Simulation summary

cubic Li6CaCl8 (space group Fm-3m) by r²SCAN => ΔE_hull 34 meV/atom, atomization energy per atom 3.63 eV/atom, density ρ 2.13 g/cm³
Y3Zn4Ga2 (space group C2/m) by r²SCAN => formation energy per atom -0.58 eV/atom
tetragonal WRu3Al2 (space group P4/mmm) by PET-OMat-S (machine-learned potential) => lowest optical phonon frequency at Γ (imaginary shown as negative) 103.0 cm-1
rhombohedral VSeS (space group R-3m) by HSE => calculated band gap 0.00 eV
orthorhombic Mg3NiO4 (space group Cmmm) by HSE => largest unsigned sphere-projected magnetic moment among nickel sites 1.71 μ_B
tetragonal MgCu2ZrTe4 (space group I-42m) by r²SCAN => lowest optical phonon frequency at Γ (imaginary shown as negative) 46.71 cm-1
trigonal ordered ZrNi2Ga0.5Al0.5 (space group P-3m1) by r²SCAN => (ρλ)_max (worst transport axis) 14.5 ×10⁻¹⁶ Ω m²
Hg4S3Se (space group P3m1), neutral S vacancy (site 1 of 6), 48-atom cell by GGA-PBEsol => mean radial displacement of the defect's first coordination shell (positive outward) -0.076 angstrom, maximum host-atom displacement Δr_max 1.160 angstrom
monoclinic AgPS3 (space group C2/m) by r²SCAN => electron effective mass at 19° from [101] 1.1 m_0, electron effective mass along the b axis 1.1 m_0, electron effective mass at 12° from [10−1] 2.9 m_0
AgMg(110)/Sc-terminated aluminium diboride-type ScB2(11−21) interface by r²SCAN+rVV10 => reversible work per unit area to separate the interface into two free surfaces 1.59 J/m², work of adhesion (capped at twice the metal surface energy) 1.59 J/m², contact angle 63 °, equilibrium interface separation deq 1.97 angstrom
trigonal Al2CS (space group P-3m1) by r²SCAN+rVV10 => mean atomic volume 15.4 A^3/atom
tetragonal ordered Hg0.25Cd0.75Te (space group I-42m) by MS1 => mean atomic volume 35.0 A^3/atom
monoclinic RbTlHfSe3 (space group P2_1/m) by r²SCAN+rVV10 => ΔE_hull 0.0 meV/atom, atomization energy per atom 4.29 eV/atom, density ρ 6.71 g/cm³, formation energy per atom including spin-orbit coupling -1.277 eV/atom
SrMg2PtSi (space group I4mm) by r²SCAN => abs(CQ) for Mg 3.75 MHz, maximum magnesium nuclear quadrupole resonance (NQR) frequency 1.02 MHz, silicon electric field gradient (EFG) asymmetry parameter 0.00
CaZrAs (space group P4/nmm) by r²SCAN => shear modulus G 45.9 GPa, Young's modulus 114 GPa, negative ratio of transverse to axial strain 0.24, density ρ 4.89 g/cm³, bulk modulus 72.3 GPa, A^U 0.36
monoclinic Nb2Te3 (space group P2_1/m) by r²SCAN => mean atomic volume 25.2 A^3/atom
monoclinic Li3CePa2Te6 (space group C2/m) by r²SCAN+rVV10 => Ce local moment 1.20 μ_B, Pa local moment 1.41 μ_B
hexagonal AuGaGe (space group P6_3mc) by r²SCAN => L* 76, CIE a* -2, b* -7, CIELAB chroma 8
orthorhombic Ca3In2P4 (space group Pnnm) by r²SCAN => Vzz(In) -2.12 ×10²¹ V/m², indium electric field gradient (EFG) asymmetry parameter 0.91, abs(CQ) for In 39.5 MHz, maximum indium nuclear quadrupole resonance (NQR) frequency 6.13 MHz
Zr5TiIn3 (space group P63/mcm) by r²SCAN => shear modulus G 51.2 GPa, Young's modulus 132 GPa, negative ratio of transverse to axial strain 0.29, density ρ 7.13 g/cm³, bulk modulus 103 GPa, A^U 0.33
monoclinic ZnWO3 (space group C2/m) by r²SCAN+U => formation energy per atom -1.81 eV/atom
orthorhombic Sb2Se3 (space group Pnma), (201) surface, ending in Se over Sb by r²SCAN+rVV10 => occupied surface-state energy referenced to the valence band top 0.12 eV, lowest empty surface level below the bottom of the conduction band 0.14 eV, direction-averaged surface stress (tensile positive) 0.1 N/m
Lu3CuO6 (space group P-1), -3% uniaxial strain along [010] by MACE-MPA-0 (machine-learned potential) => mean atomic volume 12.2 A^3/atom
rhombohedral Ag3Sn3Se8 (space group R-3m) by r²SCAN+rVV10 => mean atomic volume 25.4 A^3/atom
monoclinic Sn2BiScSe2S3 (space group Cm), +2.4% (001) biaxial strain by GGA-PBEsol => average electron effective mass 0.24 m_0
hexagonal WPt3 (space group P6_3/mmc) by r²SCAN => calculated band gap 0.00 eV
monoclinic Ti3RuGa2Ge3 (space group P2_1) by r²SCAN => density ρ 6.65 g/cm³, energy above the lowest-energy combination of other phases 196 meV/atom, atomization energy per atom 4.58 eV/atom, total density of states (TDOS) at EF 0.59 per eV per atom
InSiTe3 (space group C2/m) by r²SCAN+rVV10 and r²SCAN => vibrational frequency with the highest IR intensity 355 cm-1, highest infrared intensity among the vibrational modes 220 km/mol, total IR intensity 952 km/mol, wavenumber of the highest-lying longitudinal polar phonon 364 cm-1
rhombohedral Y2CoOs3 (space group R-3m) by r²SCAN+SOC => Co orbital magnetic moment (spin quantization axis along c) 0.113 μ_B, μ_orb of Co (spins ∥ a) 0.117 μ_B
monoclinic La4Si7 (space group C2/m) by r²SCAN => (ρλ)_max (worst transport axis) 46.9 ×10⁻¹⁶ Ω m²
Bi14O16(SeO4)5 (space group C2), interstitial O, in equilibrium with the phases into which the crystal would decompose by r²SCAN with HSE06 band edges (remark: further charges may be stable) => formation energy (EF = Eg/2) 0.31 eV
α-TiNBr (space group Pmmn), electrons by r²SCAN+SOC (remark: The undoped crystal's own electrons and holes change the coefficient by 10 μV/K or more up to 10¹⁸ per cm³ at 900 K, and the second set's often at heavier doping and lower temperature too. Those values hang on the gap, and on giving electrons and holes the same relaxation time. r2SCAN usually makes a gap too narrow. HSE06 gives these bands a gap of 1.61 eV) => thermoelectric power at 300 K and a carrier density of 1e+18 cm⁻³ -477 μV/K, thermoelectric power at 300 K and a carrier density of 1e+19 cm⁻³ -279 μV/K, thermoelectric power at 300 K and a carrier density of 1e+20 cm⁻³ -91 μV/K, thermoelectric power at 300 K and a carrier density of 1e+21 cm⁻³ -10 μV/K